Computed values

formula  space group  case  method  remark  result
ZrNbO4F  P222_1  -  DFT-r2SCAN  -  number of 2p electrons per fluorine atom in filled states 5.5; occupied F 2p band center relative to the valence band maximum -4.91 eV
CoTiRuO6  P-31c  -  r²SCAN+U  -  electric field gradient (EFG) Vzz at cobalt nuclei 9.31 ×10²¹ V/m²; Co quadrupolar asymmetry parameter ηQ 0.00; Co quadrupolar coupling magnitude 94.5 MHz; position of the highest-frequency peak in the cobalt NQR spectrum 20.3 MHz; electric field gradient (EFG) Vzz at titanium nuclei 0.93 ×10²¹ V/m²; Ti quadrupolar asymmetry parameter ηQ 0.00
COSe  R3m  +3% biaxial strain in the (10-10) plane  DFT (LDA)  -  electron effective mass 1.21 m_e
Y4C2I5  C2/m  -  r²SCAN+rVV10  -  elongation of the equilibrium crystal shape 1.82; flatness of the equilibrium crystal shape 1.191; relative area of the most exposed facet family in the Wulff construction 40 %; weighted surface energy of the Wulff shape 0.32 J/m2; energy of formation for a particle 5 nanometres in size -1.179 eV per atom; Wulff crystal sphericity 0.81
BaCO3(100) (Pnma) covered by Al(111) (Fm-3m)  -  -  r²SCAN+rVV10  -  minimum interfacial distance 1.92 Å; interface dipole Δ 1.44 eV
Sr3GeO5  P4/ncc  electrons  HSE06 + spin-orbit coupling  -  600 K Seebeck coefficient when doped to 1e+18 carriers per cubic centimeter -464 μV/K; 600 K Seebeck coefficient when doped to 1e+19 carriers per cubic centimeter -270 μV/K; 600 K Seebeck coefficient when doped to 1e+20 carriers per cubic centimeter -104 μV/K
TiPt9Zn2  P4/mmm  -  DFT-r2SCAN  -  total DOS at the Fermi energy calculated with SOC 0.78 per eV per atom; spin-orbit-corrected cohesive energy E_coh 5.05 eV per atom
Ni2IrPt  P4/mmm  -  DFT-r2SCAN  -  compression modulus 255 GPa
Li2ScO2F  Pmmn  -  r²SCAN shifted to the HSE06 gap  -  direct-transition absorption onset at α = 1 × 10⁴ cm⁻¹ 6.58 eV; computed absorption onset energy minus bandgap 0.39 eV; direct-transition absorption onset at α = 10 × 10⁴ cm⁻¹ 6.86 eV; direct-transition absorption coefficient α(589 nm) 0.00 per μm; photovoltaic efficiency limit of a 0.5 μm film from direct optical transitions 0.0 %
Cu5Au2Ga2  P-1  -  DFT-r2SCAN  -  imaginary part of the interband dielectric function at 0.5 eV 105; imaginary part of the interband dielectric function at 0.75 eV 89; imaginary part of the interband dielectric function at 1 eV 48; imaginary part of the interband dielectric function at 1.25 eV 34; imaginary part of the interband dielectric function at 1.5 eV 25; imaginary part of the interband dielectric function at 2 eV 18
Zn15Be16SnTe32  I-4m2  -  DFT-HSE06  -  formation energy per atom -0.50 eV per atom
Cs2Ni2PaS4  C2/m  -  DFT-r2SCAN  -  average QTAIM charge of Cs 0.77 e; average QTAIM charge of Ni 0.37 e; average QTAIM charge of Pa 2.17 e; average QTAIM charge of S -1.11 e
Bi2NiTiO6  P21/c  -  r²SCAN+U  -  elastic tensor component C46 1.2 GPa
Sr2Ni4SnAs3  P-4m2  -  DFT-r2SCAN  -  imaginary part of the interband dielectric function at 3 eV 7.2; imaginary part of the interband dielectric function at 5 eV 7.4
CaSnSi4O10  P4/ncc  -  DFT-r2SCAN  -  hull distance 56 meV atom⁻¹; cohesive energy 6.12 eV per atom; volumetric mass density 3.28 g/cm3; ΔEf with SOC -2.841 eV per atom
SnWO5  C2  Bi substituting for Sn, 1 in 4  rSCAN  doubtful: it includes the strain energy of another functional's geometry  substitution energy E_sub 3.04 eV